Cd4BeS5 in I-4 by r2SCAN with HSE06 band edges -> Fermi-level limit for hole doping measured upward from the top of the valence band 0.02 eV, n-type pinning energy below the conduction band minimum -0.49 eV